DFT results

Within r²SCAN, trigonal Sr3Ca3Al4Te2O18 (space group P321, No. 150) is found to have a cell volume V of 332.7 Å³ and a number of formula units Z of 1. monoclinic Zn2P2S6 (space group C2/m, No. 12) was studied in revPBE+D3, where its volume of the unit cell equals 372.6 Å³ and its number of atoms in the cell equals 20. tetragonal WPtAu (space group I4mm, No. 107) was studied in r²SCAN, where its volume of the unit cell equals 96.08 Å³ and its number of atoms in the cell equals 6. Within r²SCAN, rhombohedral BaY2TiO6 (space group R3, No. 146) is found to have a conventional cell volume (hexagonal axes, 240 atoms) of 3322 Å³. Within r²SCAN, tetragonal Mn2CoB2 (space group P4/mbm, No. 127) is found to have a volume of the conventional unit cell (Z = 2) of 90.80 Å³. Within r²SCAN, tetragonal NaO (space group P4_2/mnm, No. 136) (remark: doubtful: it relaxed to a cell whose proportions differ from the given one's by over 8%) is found to have a volume of the conventional unit cell of 113.5 Å³ and a number of atoms in the cell of 8. Within r²SCAN, orthorhombic MnPtZn2 (space group Pmmn, No. 59) is found to have a unit cell volume of 113.5 Å³ and a number of atoms in the cell of 8. trigonal CdHg2Zn3S6 (space group P3m1, No. 156) was studied in PET-MAD-S 1.6+D3(BJ) (machine-learned potential), where its volume of the unit cell (12 atoms) equals 266.4 Å³ and its volume per atom equals 22.20 Å³. Within PBE+D3(BJ), orthorhombic MgZnO2 (space group Pmn2_1, No. 31) is found to have a unit cell volume of 97.43 Å³ and a number of formula units Z of 2. orthorhombic LiIr3Ge2 (space group Pnma, No. 62) was studied in r²SCAN, where its unit cell volume equals 361.9 Å³ and its number of formula units Z equals 4. Within r²SCAN, tetragonal Tl2SnSb (space group P4/nmm, No. 129) is found to have a volume of the unit cell of 240.2 Å³, a number of formula units Z of 2 and a volume per atom of 30.03 Å³. orthorhombic Rb2CdSn (space group Cmcm, No. 63) was studied in GGA-PBEsol, where its cell volume V equals 643.7 Å³ and its number of formula units Z equals 4. spinel Y2CdS4 was studied in LDA, where its unit cell volume (56 atoms) equals 1338 Å³ and its volume per atom equals 23.89 Å³. Within r²SCAN+U, monoclinic NaFe3(SO4)2(OH)6 (space group C2, No. 5) is found to have a unit-cell volume of 513.2 Å³, a number of atoms in the cell of 52 and a volume per atom of 9.870 Å³. Within HSE, rhombohedral ordered PbCdS1.5Se0.5 (space group R-3m, No. 166) is found to have a unit cell volume (hexagonal axes) of 572.8 Å³ and a number of atoms in the cell of 24. LiSrAs (space group P4/nmm) was studied in GAM, where its conventional cell volume (Z = 2) equals 149.2 Å³ and its volume per atom equals 24.87 Å³. tetragonal AlInN2 (space group P-4m2, No. 115) was studied in GGA-PBEsol, where its unit-cell volume equals 51.13 Å³, its number of formula units Z equals 1 and its volume per atom equals 12.78 Å³. monoclinic Mo3Se4TeS (space group Cm, No. 8) was studied in optB88-vdW, where its volume of the unit cell (Z = 2) equals 398.2 Å³. Within r²SCAN, hexagonal NaCu4TeSe3 (space group P-6m2, No. 187) is found to have a volume of the unit cell (18 atoms) of 369.9 Å³. Within TM, tetragonal TiZr3Pd2 (space group P4mm, No. 99) is found to have a unit cell volume of 112.8 Å³, a number of formula units Z of 1 and a volume per atom of 18.79 Å³. Within r²SCAN, cubic Ba2RhZnSe6 (space group Fm-3m, No. 225) is found to have a unit-cell volume of 1026 Å³ and a number of atoms in the cell of 40. Within r²SCANh, inverse spinel MgGa2O4 (space group Imma, No. 74) is found to have a unit-cell volume of 280.0 Å³ and a number of formula units Z of 4. tetragonal NaBa2LaF8 (space group I-4m2, No. 119) was studied in r²SCAN, where its unit cell volume equals 423.6 Å³, its number of formula units Z equals 2 and its volume per atom equals 17.65 Å³. tetragonal Zr2CuAu3 (space group P4mm, No. 99) was studied in r²SCAN, where its unit cell volume (6 atoms) equals 107.8 Å³. Within r²SCAN+U, monoclinic AmV(PO4)2 (space group C2/m, No. 12) is found to have a volume of the unit cell (24 atoms) of 294.7 Å³ and a volume per atom of 12.28 Å³. Within r²SCAN+rVV10, hexagonal Co(IO3)3 (space group P6_3, No. 173) is found to have a unit cell volume of 350.0 Å³ and a number of atoms in the cell of 26. monoclinic Tl2NiCoCl6 (space group P2_1/m, No. 11) was studied in r²SCAN+U+rVV10, where its unit cell volume equals 463.6 Å³ and its number of formula units Z equals 2. tetragonal Cu2ZnHfS4 (space group P-42m, No. 111) was studied in LDA, where its cell volume (Z = 1) equals 149.4 Å³ and its volume per atom equals 18.67 Å³. rhombohedral Zr2N (space group R-3m, No. 166) was studied in SOGGA, where its unit cell volume (hexagonal axes) equals 142.6 Å³ and its number of formula units Z equals 3. rhombohedral NaZr2TaN4 (space group R-3m, No. 166) was studied in r²SCAN, where its unit cell volume (hexagonal axes) equals 293.5 Å³ and its number of formula units Z equals 3. tetragonal CdPbP2 (space group I-42d, No. 122) was studied in LAK, where its volume of the conventional unit cell equals 456.0 Å³ and its number of atoms in the cell equals 16. orthorhombic Ca2Ni7P4 (space group Pmn2_1, No. 31) was studied in r²SCAN, where its unit-cell volume (26 atoms) equals 343.7 Å³.